{"formula": "GeV2O4", "sg": "I212121, orthorhombic", "xc": "PBE+U", "unit cell volume [Å³]": 641.2, "number of formula units Z": 8, "volume per atom [Å³]": 11.45}
{"formula": "Ce2ZnZrO6", "sg": "Fm-3m, cubic", "xc": "SevenNet-0 (machine-learned potential)", "unit cell volume (Z = 4) [Å³]": 541.0, "volume per atom [Å³]": 13.52}